Computed values

Calculations on δ′-Ti2N with DFT-r2SCAN yield an optical dielectric constant (real part, 633 nm) of -0.18 and an ε″(633 nm) of 21.
Calculations on conduction-band electrons in Ti3SnO8 [No. 3] with r2SCAN + spin-orbit coupling yield a 600 K Seebeck coefficient when doped to 1e+18 carriers per cubic centimeter of -678 uV/K, a 600 K Seebeck coefficient when doped to 1e+19 carriers per cubic centimeter of -480 uV/K, a 600 K Seebeck coefficient when doped to 1e+20 carriers per cubic centimeter of -287 uV/K and a 600 K Seebeck coefficient when doped to 1e+21 carriers per cubic centimeter of -126 uV/K.
Calculations on Ti2NiAl3 [No. 166] with DFT-HSE06 (remark: without LO-TO splitting) yield a highest Γ-point phonon frequency of 539 cm-1.
With DFT-r2SCAN, we obtain for V3Ni6Al [No. 11] a mean Bader charge on vanadium atoms of 0.88 e, a mean Bader charge on nickel atoms of -0.75 e and a mean Bader charge on aluminum atoms of 1.89 e.
With DFT-r2SCAN, we obtain for the CoIrZn6(100) surface [No. 25] (terminated by IrZn3 over CoZn3) a work function Φ of 4.76 eV.
Calculations on Sc4RhAu2Ga [No. 166] with DFT-r2SCAN yield a stiffness matrix element C33 of 194.5 GPa, a stiffness matrix element C44 of 35.28 GPa, a ν_H of 0.347, an isotropic aggregate V_P of 4.445 km s⁻¹, a polycrystalline transverse sound velocity of 2.149 km s⁻¹ and an elastic Debye temperature θ_D of 271.5 K.
With DFT-HSE06, we obtain for InVF4 [No. 15] an optical permittivity ε_opt of 3.44, a n of 1.85, a linear birefringence of 0.152, a R (below E_g) of 0.090 and an α_e of 9.49 Å³ per formula unit.
With DFT-HSE06, we obtain for VNbC2 [No. 166] (remark: doubtful: it includes the strain energy of another functional's geometry) an E_form of -0.57 eV/atom.